Computed values

YRu$_2$RhGa$_4$ (space group R$\bar{3}$m) was studied in r²SCAN, where its cell volume V (hexagonal axes) equals 388.1 Å³, its number of atoms in the cell equals 24 and its volume per atom equals 16.17 Å³.
SnGe$_2$SeTe$_2$ (space group P3m1) was studied in DFT-LDA, where its cell volume V equals 154.3 Å³ and its number of formula units Z equals 1.
Within WC, Na$_2$MgCl$_4$ (space group Cmmm) is found to have a cell volume V of 339.5 Å³, a number of formula units Z of 2 and a volume per atom of 24.25 Å³.
GaB$_4$N$_3$P$_2$ (space group Cm) was studied in HSE, where its cell volume V (Z = 2) equals 184.6 Å³.
Within GGA-PBEsol, SrNi$_2$Ge$_2$ (space group I4/mmm) is found to have a cell volume V (10 atoms) of 173.6 Å³.
Ba3TeO6 (space group R-3) was studied in r²SCAN, where its cell volume V (hexagonal axes) equals 512.7 Å³ and its number of atoms in the cell equals 30.
BaCaAg$_4$S$_4$ (space group C2/m) was studied in MS-B86bl, where its cell volume V equals 457.8 Å³, its number of formula units Z equals 2 and its volume per atom equals 22.89 Å³.
Ge$_3$Si (space group R3m) was studied in GGA-PBEsol, where its cell volume V (hexagonal axes) equals 267.4 Å³ and its number of formula units Z equals 3.
Ag3Ga(PO4)2 (space group C2/m) was studied in r²SCAN, where its cell volume V equals 330.4 Å³ and its number of formula units Z equals 2.
Rb$_3$Ag$_2$PuCl$_9$ (space group C2/m) was studied in r2SCAN+U, where its cell volume V equals 892.2 Å³ and its number of atoms in the cell equals 30.
Hg5SSe4 (space group I-4m2) was studied in SOGGA, where its cell volume V equals 558.5 Å³ and its number of atoms in the cell equals 20.
Within r²SCAN, ZnInGaO$_4$ (space group Imma) is found to have a cell volume V (28 atoms) of 324.2 Å³ and a volume per atom of 11.58 Å³.
Within PET-OMAD-S (machine-learned potential), In$_2$B$_4$As$_3$Bi$_3$ (space group P3m1) is found to have a cell volume V of 259.5 Å³ and a number of formula units Z of 1.
Na4SiO4 (space group C2/c) was studied in r²SCAN, where its cell volume V (36 atoms) equals 461.2 Å³.
Cd$_3$HgS$_2$Se$_2$ (space group R3m) was studied in r²SCAN, where its cell volume V (hexagonal axes) equals 653.8 Å³ and its number of formula units Z equals 3.
Se (space group Pm$\bar{3}$m) was studied in GGA-PBE, where its cell volume V (1 atom) equals 22.61 Å³.
NbO$_2$ (space group C2/m) was studied in GGA-PBE, where its cell volume V equals 329.6 Å³ and its number of atoms in the cell equals 24.
Sr$_2$Cr(BO$_3$)$_2$ (space group C2/m) was studied in r2SCAN+rVV10, where its cell volume V equals 281.2 Å³ and its number of atoms in the cell equals 22.
Within r²SCAN, Ti2CoAl3 (space group P4/mmm) is found to have a cell volume V of 87.00 Å³, a number of formula units Z of 1 and a volume per atom of 14.50 Å³.
Within GGA-PBEsol, ScRhZnCd3 (space group R3m) is found to have a cell volume V (hexagonal axes, Z = 3) of 317.6 Å³.
Within r²SCAN, Na$_3$ScF$_2$Br$_4$ (space group I4/mmm) is found to have a cell volume V (Z = 2) of 699.4 Å³ and a volume per atom of 34.97 Å³.
Within vdW-DF-cx, Zn2NCl (space group P3m1) is found to have a cell volume V (Z = 1) of 66.04 Å³.
YInO$_3$ (space group P6$_3$/mmc) was studied in HSE, where its cell volume V (Z = 2) equals 140.7 Å³.
Within r²SCAN, BaSi$_7$P$_{10}$ (space group P1) is found to have a cell volume V (18 atoms) of 372.2 Å³.
Within r²SCAN, SrHg$_3$Bi (space group Cm) is found to have a cell volume V (Z = 2) of 299.9 Å³.
Mo$_3$CrC$_3$ (space group P6$_3$/mmc) was studied in r²SCAN, where its cell volume V equals 150.2 Å³ and its number of formula units Z equals 2.
BaCdBiH (space group P3m1) was studied in r2SCAN-L, where its cell volume V equals 109.5 Å³ and its number of formula units Z equals 1.
Within rVV10, Ca$_2$CuZn (space group R3m) is found to have a cell volume V (hexagonal axes) of 331.9 Å³ and a number of formula units Z of 3.
Within PET-OMat-S (machine-learned potential), YAu$_2$Cd (space group Fm$\bar{3}$m) is found to have a cell volume V (Z = 4) of 339.7 Å³.
BeZn$_2$Se$_2$Te (space group P3m1) was studied in HSE, where its cell volume V (12 atoms) equals 274.7 Å³ and its volume per atom equals 22.89 Å³.
PdS$_2$ (space group Pnnm) was studied in TM, where its cell volume V equals 104.9 Å³ and its number of formula units Z equals 2.
Ba4CaAg (space group P4/mmm) was studied in r²SCAN, where its cell volume V (6 atoms) equals 305.1 Å³.